Computed values

crystal & space group & system & functional & 1D u_rms (Sn, 0 K, HSE06) [Å] & 1D u_rms (Sn, 298 K, HSE06) [Å] \\
\hline
Zn2SnSiN4 & I-4 & element: Sn & harmonic phonons in HSE06 (as a correction to r²SCAN's) & 0.0306 & 0.058 \\